Simulation summary

HfYGe₄ (No. 38) | r²SCAN | resistivity times mean free path along worst axis 55.8 ×10⁻¹⁶ Ω m²
ZrLa₆O₁₂ (No. 148) | r²SCAN | resistivity times mean free path along worst axis 143 ×10⁻¹⁶ Ω m² | spin polarisation of current -100 %